First-principles data

* CsF₆HIr in No. 1: r2SCAN meta-GGA electric field gradient Vzz at Cs -2.30 ×10²¹ V/m², η of the EFG at Cs 0.82, modulus of the cesium nuclear quadrupole coupling e²Qq/h 0.190 MHz, Cs NQR frequency ν_NQR (highest line) 0.038 MHz, electric field gradient Vzz at H 1.06 ×10²¹ V/m², η of the EFG at H 0.07
* Ba₂Ga₃Sn in No. 69: r2SCAN meta-GGA G 33.9 GPa, Young modulus 80.0 GPa, negative ratio of transverse to axial strain 0.18, ρ 5.48 g/cm3, K 41.2 GPa, universal anisotropy index A^U 0.21
* P-4m2 Si3Ge(112) [diamond structure (110)] on F-43m GaP(110): r2SCAN+rVV10 ideal work of adhesion 2.70 J m⁻², shortest interatomic distance across the interface 2.28 Å, interface dipole 0.16 eV
* O₄RhZn₂ in No. 91: r2SCAN meta-GGA B0 177 GPa
* pseudocubic P₄Si₃ in No. 215: r2SCAN with spin–orbit coupling (remark: The undoped crystal's own electrons and holes change the coefficient by 10 μV/K or more up to 10¹⁸ per cm³ at 600 K and up to 10¹⁹ at 900 K, and the second set's often at heavier doping and lower temperature too. Those values hang on the gap, and on giving electrons and holes the same relaxation time. r2SCAN usually makes a gap too narrow. HSE06 gives these bands a gap of 1.02 eV) ratio of electrical conductivity to relaxation time at room temperature without doping 2.7e-05 ×10¹⁸ per Ω m s, ratio of electrical conductivity to relaxation time at 600 K without doping 0.037 ×10¹⁸ per Ω m s, ratio of electrical conductivity to relaxation time at 900 K without doping 0.53 ×10¹⁸ per Ω m s
* HfNi2Al5 in I4/mmm, -3% biaxial strain in the (001) plane: CHGNet 0.3.0 (machine-learned potential) cell volume per atom 14.4 Å^3/atom
* cesium nitrite in No. 5: r2SCAN meta-GGA cell volume per atom 24.9 Å^3/atom
* Au₂In₃Sc₃ in No. 189: r2SCAN meta-GGA G 43.5 GPa, Young modulus 113 GPa, negative ratio of transverse to axial strain 0.29, ρ 8.60 g/cm3, K 89.3 GPa, universal anisotropy index A^U 0.47
* O₄PbZr in No. 109: r2SCAN meta-GGA (remark: signs depend on the cell's orientation) r13^ion 1.91 pm/V, r51^ion -1.40 pm/V, r33^ion -0.08 pm/V
* MgPt3B in R-3m: r2SCAN meta-GGA B0 166 GPa
* ScTi4Ga5 in P4/mmm: GGA-PBEsol ρ 6.229 g/cm3, ⟨dNN⟩ 2.777 Å, lattice parameter along the a axis 2.816 Å, length of lattice vector c 19.67 Å, average distance from the Ga site to its 12 nearest neighbors 2.805 Å
* AuF₆Zn in No. 14, at a temperature of 300 K: r2SCAN meta-GGA phonon thermal conductivity (κph) 3.8 W/mK, kL (no isotope scattering) 3.8 W/mK, lattice thermal conductivity at a crystallite size of 100 nm 3.1 W/mK, thermal diffusivity due to phonons 1.4 mm²/s, volumetric heat capacity at constant volume 2.64 MJ/(m³ K), heat-capacity-weighted anharmonic linewidth (% of frequency) 4.4
* Li₂O₄PbZn in No. 121, with the lattice vectors of Li₂CdPbO₄: evGW@r2SCAN theoretical Eg (direct) 2.179 eV
* LaO₉V₃ in No. 11, O monovacancy, Wyckoff site 2e at 0.07, 0.25, 0.35, growth conditions giving the lowest defect formation energy: r2SCAN with HSE06 band edges (remark: further charges may be stable) defect formation energy with EF halfway between the VBM and CBM 0.90 eV
* amorphous LaAlO3, interstitial H, mean over sites: HSE06 hybrid DFT (remark: this method missed its lab check; a learned potential made the glass) vertical charge transition level above the VBM, charge 0 to +1 3.42 eV, energy separation from the vertical 0 → +1 level up to the conduction band edge 1.84 eV, vertical charge transition level above the VBM, charge -1 to 0 0.30 eV, energy separation from the vertical -1 → 0 level up to the conduction band edge 4.98 eV
* BaGePd₃ in No. 107: GGA-PBEsol density of states within about 0.2 eV of the Fermi energy 0.331 states/eV per atom
* Dy₂OS₂ in No. 62, S monovacancy, 4c site (0.4, 0.25, 0.01), most favorable growth conditions for this defect: r2SCAN with HSE06 band edges (remark: further charges may be stable) defect formation energy ΔHD,q (q = +2, EF = EV) -2.54 eV, defect formation energy ΔHD,q (q = +1, EF = EV) -0.52 eV, defect formation energy ΔHD,q (q = 0, EF = EV) 2.22 eV
* KO₄PrTi in No. 129: r2SCAN meta-GGA cell volume per atom 14.0 Å^3/atom
* film of Cu₂SiSe₃ (010) [Cc] on KCl (110) [Fm-3m]: r2SCAN+rVV10 ideal work of separation (W_sep) 0.34 J m⁻², shortest interatomic distance across the interface 2.14 Å, interface dipole 1.38 eV
* AgCuMgSiTe4 in I-4: r2SCAN+rVV10 lattice thermal conductivity κa at room temperature from r2SCAN BTE calculations 2.48 W/mK, b-axis lattice thermal conductivity at room temperature from the Boltzmann transport equation with r2SCAN 2.48 W/mK, c-axis lattice thermal conductivity at room temperature from the Boltzmann transport equation with r2SCAN 1.82 W/mK, MFP below which phonons contribute 50% of κ_lat at room temperature (r²SCAN, BTE) 64.1 nm, isotopically pure average lattice thermal conductivity at room temperature (r2SCAN, BTE) 2.30 W/mK, four-phonon contribution to the total scattering rate of heat-carrying phonons at room temperature (BTE, r2SCAN) 20.7 %
* AlInLi₂Se₄ in No. 82: HISS (remark: without LO-TO splitting) highest phonon wavenumber at q = 0 (without LO–TO splitting) 371 cm⁻¹
* Ga₃Mg₃Ni₂ in No. 63: r2SCAN meta-GGA 3d orbital population per Ni atom (occupied states) 9.0, Ni 3d-band center vs. EF (occupied states) -1.93 eV, 4s orbital population per Ga atom (occupied states) 1.5, Ga 4s-band center vs. EF (occupied states) -6.55 eV, 4p orbital population per Ga atom (occupied states) 2.9, Ga 4p-band center vs. EF (occupied states) -2.96 eV
* AgSr₂Zn in No. 38: r2SCAN meta-GGA VLT (10 nm film) 49 %, energy width ΔE of the hyperbolic window 0.00 eV, mean imaginary part of the interband dielectric function from 800 to 2500 nm 35
* strontium zinc oxysulfide in No. 61: r2SCAN with spin–orbit coupling r2SCAN band gap with spin-orbit coupling 3.06 eV
* Cs2MoO2S2 in C2/c: r2SCAN+rVV10 electric field gradient Vzz at Cs 3.72 ×10²¹ V/m², η of the EFG at Cs 0.57, modulus of the cesium nuclear quadrupole coupling e²Qq/h 0.309 MHz, Cs NQR frequency ν_NQR (highest line) 0.064 MHz, electric field gradient Vzz at Mo -3.39 ×10²¹ V/m², η of the EFG at Mo 1
* amorphous Fe50Co31B13C6: r2SCAN meta-GGA (remark: a learned potential made the glass) harmonic lattice specific heat CV at 500 K 0.488 J g⁻¹ K⁻¹, harmonic lattice specific heat CV at 600 K 0.496 J g⁻¹ K⁻¹
* MoAl3 in C2/m: HSE06 with spin–orbit coupling S (undoped, 300 K) -108 μV K⁻¹, S (undoped, 600 K) -97 μV K⁻¹, S (undoped, 900 K) -108 μV K⁻¹
* Ti3Pd4 in R-3: r2SCAN meta-GGA ε2^inter(3 eV) 16, ε2^inter(5 eV) 10
* Hf₇N₈Sr in No. 225: r2SCAN meta-GGA total magnetic moment per atom 0.00 μ_B/atom
* Au₂BaGa₂Sc in No. 164: GGA-PBEsol density of states within about 0.2 eV of the Fermi energy 0.554 states/eV per atom, arithmetic mean of the Voigt and Reuss shear moduli 31.31 GPa, polycrystalline Young's modulus (Hill) 82.04 GPa, elastic stiffness constant C11 153.7 GPa, elastic stiffness constant C12 71.35 GPa, elastic stiffness constant C13 29.18 GPa
* BiVO₄ (010) [Pbcn] on a BaMg₂Sb₂ (0001) [P-3m1] substrate: r2SCAN+rVV10 with HSE06 band edges valence-band offset (BiVO₄ minus BaMg₂Sb₂) -3.11 eV
* L10 HgPt: B3LYP formation enthalpy 0.08 eV/atom